First-principles data

Task: estimate the MS-B86bl result for NaICl₂ (space group C2/c).
Answer: unit cell volume (16 atoms) 572.2 Å³ and volume per atom 35.76 Å³

Task: estimate the DFT (PBEsol) result for WTaC₂ (space group Pmm2).
Answer: unit cell volume 43.22 Å³, number of formula units Z 1 and volume per atom 10.81 Å³

Q: What does r2SCAN meta-GGA give for HfNbTi2C4 (space group Cm)?
A: The unit cell volume (Z = 2) is 176.5 Å³.

Q: What does DFT (PBEsol) give for Al₄In₂P₅Sb (space group P3m1)?
A: The unit cell volume is 280.7 Å³ and the number of atoms in the cell is 12.

Q: What does PET-OMat-S (machine-learned potential) give for Al₂W₃Mo₂Ta (space group C2)?
A: The unit cell volume (16 atoms) is 253.7 Å³.

Q: What does SevenNet-0 (machine-learned potential) give for rock-salt RbH?
A: The unit cell volume (8 atoms) is 225.6 Å³.

Task: estimate the PET-OMat-S (machine-learned potential) result for FeP₂ (space group I4/mcm).
Answer: unit cell volume 143.7 Å³, number of atoms in the cell 12 and volume per atom 11.98 Å³

Q: What does PBE+U give for FeVF₆ (space group P4₂/mcm)?
A: The unit cell volume is 178.2 Å³ and the number of atoms in the cell is 16.

Q: What does r2SCAN meta-GGA give for Bi₂Yb₂Na₂F (space group I4/mmm)?
A: The unit cell volume (14 atoms) is 395.8 Å³ and the volume per atom is 28.27 Å³.

Task: estimate the PET-OMat-S (machine-learned potential) result for Hf₂Pb₃S₇ (space group I4/mmm).
Answer: unit cell volume (Z = 2) 602.7 Å³

Q: What does DFT (PBEsol) give for MnIr₅Nb₂ (space group Amm2)?
A: The unit cell volume (16 atoms) is 230.4 Å³ and the volume per atom is 14.40 Å³.

Q: What does DFT-LDA give for ZrMg₂O₄ (space group Imma)?
A: The unit cell volume is 320.9 Å³, the number of formula units Z is 4 and the volume per atom is 11.46 Å³.

Q: What does DFT (PBE) give for PtWZr₂Si₄ (space group Pm)?
A: The unit cell volume is 133.0 Å³, the number of atoms in the cell is 8 and the volume per atom is 16.63 Å³.

Q: What does r2SCAN meta-GGA give for Ti₃SiC₂ (space group P6₃/mmc)?
A: The unit cell volume (12 atoms) is 144.0 Å³.

Task: estimate the PET-OMAD-S (machine-learned potential) result for PbGe (space group Imm2).
Answer: unit cell volume 378.4 Å³ and number of formula units Z 6

Task: estimate the DFT-LDA result for gray As (space group R3̄m).
Answer: unit cell volume (hexagonal axes) 122.3 Å³, number of atoms in the cell 6 and volume per atom 20.38 Å³